First-principles data

compound & space group & case & method & remark & result \\
\hline
SnP2O7 & P-1 & p-type carriers & r2SCAN + SOC & The holes are so heavy that they may hop rather than move in bands, which the calculation assumes & peak relaxation-time-normalized power factor at 300 K 7.5 ×10¹⁰ W/(m K² s); peak relaxation-time-normalized power factor at 600 K 9.3 ×10¹⁰ W/(m K² s); peak relaxation-time-normalized power factor at 900 K 9.2 ×10¹⁰ W/(m K² s) \\
ScAlO3 perovskite & - & CB electrons & HSE06 + SOC & - & peak relaxation-time-normalized power factor at 300 K 15 ×10¹⁰ W/(m K² s); peak relaxation-time-normalized power factor at 600 K 24 ×10¹⁰ W/(m K² s); peak relaxation-time-normalized power factor at 900 K 27 ×10¹⁰ W/(m K² s) \\
Ag2TiF6 & P42/mnm & electrons & r2SCAN + SOC & The electrons are so heavy that they may hop rather than move in bands, which the calculation assumes & peak relaxation-time-normalized power factor at 300 K 5.0 ×10¹⁰ W/(m K² s); peak relaxation-time-normalized power factor at 600 K 5.4 ×10¹⁰ W/(m K² s); peak relaxation-time-normalized power factor at 900 K 4.5 ×10¹⁰ W/(m K² s) \\
Y2GeTaN5 & Cmc2_1 & p-type carriers & HSE06 + SOC & - & maximum power factor divided by relaxation time at 300 K with a Seebeck coefficient magnitude of at least 100 μV/K 4.0 ×10¹⁰ W/(m K² s) \\
Ag2GeS3 & Cmc21 & electrons & r2SCAN + SOC & - & peak relaxation-time-normalized power factor at 300 K 1.7 ×10¹⁰ W/(m K² s); peak relaxation-time-normalized power factor at 600 K 4.5 ×10¹⁰ W/(m K² s); peak relaxation-time-normalized power factor at 900 K 7.7 ×10¹⁰ W/(m K² s) \\
2H-MoSe2 & P63/mmc & holes & r2SCAN + SOC & The undoped crystal's own electrons and holes change the coefficient by 10 μV/K or more up to 10¹⁸ per cm³ at 900 K, and the second set's often at heavier doping and lower temperature too. Those values hang on the gap, and on giving electrons and holes the same relaxation time. r2SCAN usually makes a gap too narrow. HSE06 gives these bands a gap of 1.46 eV & maximum power factor divided by relaxation time at 300 K with a Seebeck coefficient magnitude of at least 100 μV/K 4.4 ×10¹⁰ W/(m K² s); maximum power factor divided by relaxation time at 600 K with a Seebeck coefficient magnitude of at least 100 μV/K 15 ×10¹⁰ W/(m K² s) \\
CaAg2Te2 & P-3m1 & CB electrons & HSE06 + SOC & - & peak relaxation-time-normalized power factor at 300 K 1.6 ×10¹⁰ W/(m K² s); peak relaxation-time-normalized power factor at 600 K 4.2 ×10¹⁰ W/(m K² s); peak relaxation-time-normalized power factor at 900 K 8.6 ×10¹⁰ W/(m K² s) \\
SrAgScSe3 & P21/m & holes & r2SCAN + SOC & The undoped crystal's own electrons and holes change the coefficient by 10 μV/K or more up to 10¹⁸ per cm³ at 900 K, and the second set's often at heavier doping and lower temperature too. Those values hang on the gap, and on giving electrons and holes the same relaxation time. r2SCAN usually makes a gap too narrow. HSE06 gives these bands a gap of 1.40 eV & peak relaxation-time-normalized power factor at 300 K 5.3 ×10¹⁰ W/(m K² s); peak relaxation-time-normalized power factor at 600 K 12 ×10¹⁰ W/(m K² s); peak relaxation-time-normalized power factor at 900 K 18 ×10¹⁰ W/(m K² s) \\
In2SiTe & I-42d & CB electrons & HSE06 + SOC & - & maximum power factor divided by relaxation time at 300 K with a Seebeck coefficient magnitude of at least 100 μV/K 1.0 ×10¹⁰ W/(m K² s); maximum power factor divided by relaxation time at 600 K with a Seebeck coefficient magnitude of at least 100 μV/K 40 ×10¹⁰ W/(m K² s) \\
SrLu2O4 & Pnma & p-type carriers & r2SCAN + SOC & - & peak relaxation-time-normalized power factor at 300 K 7.0 ×10¹⁰ W/(m K² s); peak relaxation-time-normalized power factor at 600 K 13 ×10¹⁰ W/(m K² s); peak relaxation-time-normalized power factor at 900 K 17 ×10¹⁰ W/(m K² s) \\
MgCdTe2 & P3m1 & p-type carriers & HSE06 + SOC & - & maximum power factor divided by relaxation time at 300 K with a Seebeck coefficient magnitude of at least 100 μV/K 5.3 ×10¹⁰ W/(m K² s) \\
SrCa(O2)2 & C2 & p-type carriers & r2SCAN + SOC & - & peak relaxation-time-normalized power factor at 300 K 9.5 ×10¹⁰ W/(m K² s); peak relaxation-time-normalized power factor at 600 K 25 ×10¹⁰ W/(m K² s); peak relaxation-time-normalized power factor at 900 K 32 ×10¹⁰ W/(m K² s) \\